Within r2SCAN meta-GGA, La2Rh3AuAs4 [P-4m2] is found to have a g(EF) of 0.48 per eV per atom.
Within r2SCAN meta-GGA, AuGeSe [Pca21, #29] is found to have a g(EF) of 0.47 per eV per atom.
Y2NiRh [Amm2] was studied in r2SCAN meta-GGA, where its g(EF) equals 0.54 per eV per atom.
Within r2SCAN meta-GGA, Nb2CoRh [P4/mmm, #123] is found to have a g(EF) of 0.81 per eV per atom.
mitrofanovite Pt3Te4 was studied in r²SCAN+rVV10, where its g(EF) equals 0.29 per eV per atom.
Within r2SCAN meta-GGA, Ca3PaPu2N6 [C2/m, #12] is found to have a g(EF) of 0.36 per eV per atom.
Ca2Mg3Pt2In [Cm] was studied in r2SCAN meta-GGA, where its g(EF) equals 0.51 per eV per atom.
Within r2SCAN meta-GGA, Co5Ni4 [I4/mmm] is found to have a g(EF) of 0.87 per eV per atom.
Zr2Pt2Cu2InAl [P-4m2, #115] was studied in r2SCAN meta-GGA, where its g(EF) equals 0.36 per eV per atom.
Within r2SCAN meta-GGA, BaMgZn [P21/c, #14] is found to have a g(EF) of 0.63 per eV per atom.
BaMg2Cu [Cmcm, #63] was studied in r2SCAN meta-GGA, where its g(EF) equals 0.59 per eV per atom.
Within r2SCAN meta-GGA, PdAu6Zn8 [R-3, #148] is found to have a g(EF) of 0.31 per eV per atom.
Within r2SCAN meta-GGA, Rh3PdB2 [C2/m, #12] is found to have a g(EF) of 0.60 per eV per atom.
Rh3PdSb2 [Pmc21, #26] was studied in r2SCAN meta-GGA, where its g(EF) equals 0.29 per eV per atom.
Within r2SCAN meta-GGA, SrCa14La [P4/mmm] is found to have a g(EF) of 0.98 per eV per atom.
Within r2SCAN meta-GGA, Mg2In12Sn5 [C2/m, #12] is found to have a g(EF) of 0.43 per eV per atom.
CaMgPd2 [P4/mmm, #123] was studied in r2SCAN meta-GGA, where its g(EF) equals 0.39 per eV per atom.
Within r2SCAN meta-GGA, ScZr2NiAu2Al3 [Amm2, #38] is found to have a g(EF) of 0.53 per eV per atom.
Within r2SCAN meta-GGA, Pt5InSi [P4/mmm, #123] is found to have a g(EF) of 0.42 per eV per atom.
Within r2SCAN meta-GGA, MgZr2Rh2 [Immm] is found to have a g(EF) of 0.70 per eV per atom.
Within r2SCAN meta-GGA, SrNi3In2 [P6/mmm, #191] is found to have a g(EF) of 0.33 per eV per atom.
Within r2SCAN meta-GGA, SrPd2Au [R-3m, #166] is found to have a g(EF) of 0.29 per eV per atom.
Within r²SCAN+rVV10, GaCr3VTe8 [R3m, #160] is found to have a g(EF) of 0.15 per eV per atom.
Within r2SCAN meta-GGA, CoNi5Zn6 [Cmmm, #65] is found to have a g(EF) of 0.30 per eV per atom.